Computed values

crystal; symmetry; system; functional; remark; result
kermesite (Sb2OS2); P-1; Te on Sb's site, site 2i at 0.04 0.67 0.13, in the growth that favours it most; r²SCAN+rVV10 with HSE06 band edges; further charges may be stable; "E_f(q = +1, E_F = E_VBM) -0.35 eV; E_f(q = 0, E_F = E_VBM) 1.49 eV; E_f(q = -1, E_F = E_VBM) 3.43 eV"
monoclinic ZrCu₂Te₃; C2/m, no. 12; Te monovacancy, site 4i at 0.42 0 0.64, in the growth that favours it most; r²SCAN+rVV10 with HSE06 band edges; further charges may be stable; "E_f(q = +2, E_F = E_VBM) 2.58 eV; E_f(q = +1, E_F = E_VBM) 2.73 eV"